r²SCAN+rVV10 gives orthorhombic Pr2Cd3Sb4 (No. 63) a unit cell volume of 955.8 Å³ and a number of atoms in the cell of 36. PET-OMat-S (machine-learned potential) gives tetragonal Ga3B2N5 (No. 119) a unit cell volume (Z = 2) of 183.5 Å³. MS-B86bl gives Hf2GaAl (Fm-3m) a unit cell volume of 296.9 Å³ and a number of atoms in the cell of 16. EAM (force field) gives Ta2MoAl8Ni (P3m1) a unit cell volume of 196.6 Å³, a number of formula units Z of 1 and a volume per atom of 16.38 Å³. r²SCAN predicts that rhombohedral BaCrF6 (No. 166) has a unit cell volume (hexagonal axes) of 332.7 Å³, a number of formula units Z of 3 and a volume per atom of 13.86 Å³. r²SCAN predicts that cubic Ba4AgTi3O12 (No. 229) has a unit cell volume of 522.8 Å³ and a number of formula units Z of 2. revPBE0 gives CaHgO2 (C2/m) a unit cell volume of 143.2 Å³ and a number of atoms in the cell of 8. PBE+D3(BJ) gives Hf2Zr3S10 (C2/m) a unit cell volume of 652.6 Å³ and a number of formula units Z of 2. rev-vdW-DF2 predicts that W2MoS2Se4 (P3m1) has a unit cell volume of 182.2 Å³ and a number of atoms in the cell of 9. r²SCAN gives Sr3Ca2SnS6 (P1) a unit cell volume (12 atoms) of 310.6 Å³. r²SCAN predicts that hexagonal Sc2NI (No. 194) has a unit cell volume (8 atoms) of 142.7 Å³. PBE+D3(BJ) gives rhombohedral bismuth(III) selenide (No. 166) a unit cell volume (hexagonal axes) of 421.4 Å³ and a number of atoms in the cell of 15. GGA-PBE gives rhombohedral Ho3Ru7B2 (No. 166) a unit cell volume (hexagonal axes) of 558.7 Å³ and a number of atoms in the cell of 36. PET-OMat (a learned potential that was trained on PBE), at its own relaxed structure and not DFT's predicts that tetragonal TmAu2 (No. 139) has a unit cell volume of 123.1 Å³ and a number of atoms in the cell of 6. r²SCAN+D3(BJ) predicts that Al3BPAsSb2 (Amm2) has a unit cell volume (16 atoms) of 360.5 Å³. HSE06+D3 predicts that tetragonal MgCdSn2P4 (No. 82) has a unit cell volume of 387.2 Å³ and a number of formula units Z of 2.